Calculations on Ba2CoReO6 [Fm-3m] with r2SCAN+U yield a magnetic moment of 2.0 μB per formula unit.

With r2SCAN+rVV10, we obtain for Sr$_4$FeO$_5$ [Cmcm] a magnetic moment of 0.00 μB per formula unit.

With r2SCAN, we obtain for Ta2NbC2Sb [P63/mmc] a magnetic moment of 0.00 μB per formula unit.

Calculations on CoTaNb$_2$O$_5$ [Amm2] with r2SCAN+U (remark: the magnetic order is undecided) yield a magnetic moment of 2.29 μB per formula unit.

Calculations on BaB4O7 [Pmn21] with HSE06 yield a magnetic moment of 0.00 μB per formula unit.

Calculations on In$_4$SnGe$_3$O$_{14}$ [R-3m] with r2SCAN yield a magnetic moment of 0.00 μB per formula unit.

Calculations on Cd$_3$FeCu$_2$O$_6$ [C2/m] with PBEsol (remark: another spin order may be lower) yield a magnetic moment of 3.47 μB per formula unit.

Calculations on KBS$_2$O$_8$ [P-4] with r2SCAN yield a magnetic moment of 0.00 μB per formula unit.

Calculations on TlNiInI$_6$ [P312] with r2SCAN+U yield a magnetic moment of 0.00 μB per formula unit.

With HSE06, we obtain for NaRuF6 [R-3] (remark: doubtful: it relaxed to a cell whose proportions differ from the given one's by over 8%; other calculations of this phase find no net moment) a magnetic moment of 3.00 μB per formula unit.

With r2SCAN+rVV10, we obtain for elpasolite K$_2$NaScF$_6$ [Fm-3m] a magnetic moment of 0.00 μB per formula unit.

Calculations on Ac2PtTl4In4 [P4/mmm] with r2SCAN yield a magnetic moment of 0.00 μB per formula unit.